Computed values

According to r²SCAN, TiInSb [P4/nmm] has a mass per unit volume of 7.220 g/cm3, an average distance from each atom to its closest neighbor of 2.863 Å, a unit cell dimension a of 3.976 Å, a unit-cell edge length c of 8.276 Å and a ⟨d⟩ from the In site to its 8 NNs of 2.938 Å.
At the r²SCAN level, BiLuO8V2 [I-4] shows a minimum optical phonon frequency ω_min at the Γ point (imaginary modes negative) of 86.21 cm⁻¹.
At the r2SCAN+rVV10 level, a film of tetragonal InGaP2(112) [zincblende (110)] on tetragonal ZnGeAs2(110), lattice match 2 shows a separation work of 1.74 J/m^2, a smallest atom-to-atom distance between the two slabs of 2.32 Å and a dipole-induced energy shift at the interface of -0.07 eV.
According to r²SCAN, Ag8InMg2 [Imm2] has a reflectance at a wavelength of 450 nm of 67 %, a reflectance at a wavelength of 550 nm of 85 %, a reflectance at a wavelength of 633 nm of 88 % and a reflectance at a wavelength of 650 nm of 88 %.
At the r2SCAN+rVV10 level, glassy Ge–Si–Te–Se (15 at.% Ge, 21 at.% Si, 56 at.% Te and 8 at.% Se) (remark: a learned potential made the glass; this method failed its lab check; its conductivities tend to be low) shows an Allen–Feldman thermal conductivity κAF at T = 600 K of 0.124 W m-1 K-1.
According to OFR2, Cu3BiSe4 [C2/m] has a DOS within ~0.2 eV of EF of 0.409 states/eV per atom.
According to r2SCAN + SOC, holes in Nb2NiS4Se2 [C2/m] (remark: The undoped crystal's own electrons and holes change the coefficient by 10 μV/K or more up to 10²¹ per cm³ at 300 K, up to 10²¹ at 600 K and up to 10²¹ at 900 K, and the second set's often at heavier doping and lower temperature too. Those values, of which some even have their sign reversed, hang on the overlap, and on giving electrons and holes the same relaxation time. r2SCAN can close a real gap. HSE06 gives these bands no gap) has a Seebeck coefficient α for a doping density of 1e+18/cm³ at 900 K of -17 uV/K, a Seebeck coefficient α for a doping density of 1e+19/cm³ at 900 K of -17 uV/K, a Seebeck coefficient α for a doping density of 1e+20/cm³ at 900 K of -18 uV/K and a Seebeck coefficient α for a doping density of 1e+21/cm³ at 900 K of -25 uV/K.
At the r²SCAN level, TiCoPt2 [P4/mmm] shows a volume-specific absorption cross-section σ_abs/V of a small sphere in H₂O (400–700 nm) of 8.0 μm²/μm³ and a volume-specific absorption cross-section σ_abs/V of a small sphere in H₂O (700–1350 nm) of 2.1 μm²/μm³.
According to r2SCAN+U, BaCoO5Yb2 [Pnma] has an absolute local spin moment on Yb including SOC of 0.82 Bohr magnetons, an absolute local spin moment on Co including SOC of 2.46 Bohr magnetons and a total spin mag. moment incl. SO coupling of 3.00 μB per formula unit.
According to r²SCAN, Au4CaMg2Y [P4/mmm] has a CIELAB lightness L* of 89, a redness (a*) of -2, a colour coordinate b* of 14 and a chroma (C*ab) of 14.
At the r²SCAN level, Pt2Sc5 [Ibam] shows an interband ε2 at 0.5 eV of 26, an interband ε2 at 0.75 eV of 30, an interband ε2 at 1 eV of 23, an interband ε2 at 1.25 eV of 27, an interband ε2 at 1.5 eV of 24 and an interband ε2 at 2 eV of 17.
According to r2SCAN+rVV10, Cu2NbSe4 [P-42m] has a maximum ρλ over the transport axes of 42.2 ×10⁻¹⁶ Ω m² and a spin polarization of the current of -38 %.